Computed values

Formula	Space group	Theory	Mass per unit volume [g/cc]	Energy relative to competing phases [meV/atom]
K2Tl2V2O7	C2/m	r²SCAN+U	5.05	20